DFT results

* V2MnIr2Ru in I4mm, No. 107: vdW-DF (remark: doubtful: it includes the strain energy of another functional's geometry) energy of mixing from V2MnRu3 and V2MnIr3 in the P4/mmm structure 0.138 meV/atom